| crystal | space group | theory | result |
|---|---|---|---|
| CaLaPdZn2 | C2 | HISS | volume of the conventional unit cell 231.4 Å³; number of atoms in the cell 10; volume per atom 23.14 Å³ |
| Y<sub>4</sub>PdAl<sub>3</sub> | Pmm2 | PBEsol | conventional cell volume (Z = 1) 187.0 Å³ |
| Sn3BrI5 | P3m1 | rVV10 | cell volume (Z = 1) 363.4 Å³; volume per atom 40.38 Å³ |
| AgMnP<sub>2</sub>O<sub>7</sub> | P2<sub>1</sub> | PBE+U | volume of the conventional unit cell (Z = 2) 282.0 Å³ |
| NaB<sub>2</sub>F<sub>7</sub> | C2/c | PBE | unit cell volume (Z = 4) 614.8 Å³; volume per atom 15.37 Å³ |
| HfSnPtTe6 | P3m1 | r²SCAN+D3(BJ) | unit cell volume 264.4 Å³; number of formula units Z 1 |
| In<sub>3</sub>Ga<sub>3</sub>AlBN<sub>8</sub> | Cm | PBE | cell volume 398.0 Å³; number of formula units Z 2 |
| GaAl<sub>2</sub>Sb<sub>3</sub> | Imm2 | optB88-vdW | unit cell volume 363.4 Å³; number of atoms in the cell 12; volume per atom 30.28 Å³ |
| Cu<sub>2</sub>AlBO<sub>4</sub> | I-4 | r2SCAN | volume of the unit cell 150.6 Å³; number of formula units Z 2; volume per atom 9.410 Å³ |
| CoCu<sub>4</sub> | P-1 | PBEsol | volume of the conventional unit cell (5 atoms) 55.73 Å³ |
| cinnabar HgTe | P3121 | r2SCAN | conventional cell volume (6 atoms) 196.5 Å³; volume per atom 32.74 Å³ |
| Ca<sub>3</sub>Si<sub>9</sub>B<sub>36</sub>C | R3m | r2SCAN | volume of the unit cell (hexagonal axes, Z = 3) 1476 Å³ |
| vacancy-ordered double perovskite cesium hexachlorotungstate(IV) | - | MACE-MPA-0 (machine-learned potential) | volume of the unit cell (Z = 4) 1217 Å³ |
| ordered HgS<sub>0.5</sub>Se<sub>0.5</sub> | P-4m2 | Stillinger-Weber (force field) | conventional cell volume 106.3 Å³; number of atoms in the cell 4 |
| TiMoC<sub>2</sub> | R3m | SevenNet-0 (machine-learned potential) | cell volume V (hexagonal axes) 125.5 Å³; number of formula units Z 3 |
| CaSn(OH)2Br2 | P3m1 | r2SCAN | unit-cell volume 146.3 Å³; number of atoms in the cell 8 |
| Mn5Fe | Amm2 | HSE06 | unit cell volume 120.2 Å³; number of formula units Z 2; volume per atom 10.02 Å³ |
| scheelite-type lutetium vanadate | - | MACE-MPA-0 (machine-learned potential) | unit cell volume (24 atoms) 280.6 Å³; volume per atom 11.69 Å³ |
| MnCoAs | P-62m | r2SCAN | conventional cell volume (Z = 3) 118.4 Å³; volume per atom 13.15 Å³ |
| FeCoPt<sub>5</sub>Ni<sub>3</sub> | Cm | EAM (force field) | volume of the unit cell 254.1 Å³; number of atoms in the cell 20 |
| zinc orthosilicate (Zn<sub>2</sub>SiO<sub>4</sub>) | Fd-3m | SevenNet-l3i5 (machine-learned potential) | volume of the conventional unit cell 564.7 Å³; number of atoms in the cell 56 |
| CdCrSe<sub>2</sub> | R3m | PBEsol | unit-cell volume (hexagonal axes, Z = 3) 307.4 Å³ |
| NiCuIn | P3m1 | MACE-MPA-0 (machine-learned potential) | conventional cell volume 43.85 Å³; number of atoms in the cell 3 |
| dimagnesium silicate (Mg<sub>2</sub>SiO<sub>4</sub>) | Fd-3m | r2SCAN | unit-cell volume (Z = 8) 524.2 Å³; volume per atom 9.360 Å³ |
| InAlSi | F-43m | PBEsol+D3(BJ) | unit cell volume 248.6 Å³; number of atoms in the cell 12 |
| ScZnAlO<sub>4</sub> | R3m | rigid-ion Morse (force field) | unit cell volume (hexagonal axes, Z = 3) 242.8 Å³; volume per atom 11.56 Å³ |
| HfPt3S8 | P-3m1 | HSE06+D3(BJ) | cell volume V (12 atoms) 217.1 Å³; volume per atom 18.09 Å³ |
| CsYbBr<sub>3</sub> | Pnma | r²SCAN+rVV10 | unit-cell volume (Z = 4) 717.0 Å³; volume per atom 35.85 Å³ |
| In4N2S2Se | C2/m | PET-OMat-S (machine-learned potential) | volume of the unit cell 376.6 Å³; number of atoms in the cell 18 |
| Na6HgBr6Cl2 | Fm-3m | r²SCAN+rVV10 | unit cell volume 1552 Å³; number of formula units Z 4 |
| CrTa<sub>4</sub>S<sub>8</sub> | P6<sub>3</sub>/mmc | r2SCAN | unit cell volume (26 atoms) 464.9 Å³ |
| Ba<sub>2</sub>AgInTe<sub>3</sub> | Cmce | r²SCAN+rVV10 | unit cell volume (Z = 8) 2066 Å³ |